crystal, functional, D_calc [g/cm^3], cohesion energy [eV atom⁻¹], observed
ferruccite (NaBF4), r2SCAN, 2.62, 4.98, "density = 2.47 g/cm³ (orthorhombic, 293 K)"